Computed values

Mg2Ge3O6(OH)4 in P1 / PBEsol, Reuss's bound at 300 K / Reuss bulk modulus at 300 K by PBEsol: 138 GPa